Simulation summary

## Ti₄Sb₂AsP (P3̄m1, no. 164)
r²SCAN results
states at Fermi level with spin-orbit coupling: 0.36 per eV per atom